{"formula": "monoclinic TiV5", "sg": "P2/m", "xc": "DFT (PBEsol)", "volume of the unit cell [Å³]": 81.05, "number of formula units Z": 1}
{"formula": "hexagonal CsYS2", "sg": "P6_3/mmc", "xc": "DFT (PBEsol)", "volume of the unit cell [Å³]": 223.2, "number of atoms in the cell": 8}
{"formula": "monoclinic MgZr2SnO6", "sg": "P2_1/m", "xc": "r2SCAN+rVV10", "volume of the unit cell (Z = 4) [Å³]": 505.2}
{"formula": "Ta3Nb4W", "sg": "Pmmm", "xc": "PET-OMat-S (machine-learned potential)", "volume of the unit cell (Z = 1) [Å³]": 143.8}
{"formula": "rhombohedral CrNbCSi", "sg": "R3m", "xc": "DFT (PBEsol)", "volume of the unit cell (hexagonal axes, Z = 3) [Å³]": 146.3}
{"formula": "monoclinic CuSnBiSe3", "sg": "P2_1/m", "xc": "DFT (r2SCAN)", "volume of the unit cell (12 atoms) [Å³]": 314.7, "volume per atom [Å³]": 26.22}
{"formula": "Ga2Al3As3Sb2", "sg": "I-4m2", "xc": "DFT (PBEsol)", "volume of the unit cell [Å³]": 506.9, "number of formula units Z": 2, "volume per atom [Å³]": 25.34}
{"formula": "Ba4Bi2Cd2O10(O2)", "sg": "P1", "xc": "r2SCAN+rVV10", "volume of the unit cell [Å³]": 318.0, "number of formula units Z": 1}
{"formula": "TaCoNiGa", "sg": "F-43m", "xc": "PET-OMat-S (machine-learned potential)", "volume of the unit cell [Å³]": 211.9, "number of atoms in the cell": 16, "volume per atom [Å³]": 13.24}
{"formula": "W3ReO12", "sg": "I4mm", "xc": "DFT-LDA", "volume of the unit cell [Å³]": 430.1, "number of formula units Z": 2}
{"formula": "tetragonal Sc2Ti2Ge2C", "sg": "I4/mmm", "xc": "DFT (r2SCAN)", "volume of the unit cell [Å³]": 237.4, "number of formula units Z": 2}
{"formula": "Er2CdS4 spinel", "xc": "r2SCAN+rVV10", "volume of the unit cell [Å³]": 1370, "number of formula units Z": 8}
{"formula": "orthorhombic Ag2GeSbS4", "sg": "Pmn2_1", "xc": "DFT (r2SCAN)", "volume of the unit cell (Z = 2) [Å³]": 361.1}
{"formula": "rhabdophane-type cerium(III) phosphate", "xc": "r2SCAN+rVV10", "volume of the unit cell [Å³]": 283.5, "number of formula units Z": 3}
{"formula": "tetragonal La2RuRhP2O2", "sg": "P-4m2", "xc": "DFT (r2SCAN)", "volume of the unit cell [Å³]": 138.8, "number of atoms in the cell": 8}
{"formula": "anti-La2O3-type magnesium nitride", "xc": "PET-OMat-S (machine-learned potential)", "volume of the unit cell [Å³]": 58.84, "number of formula units Z": 1}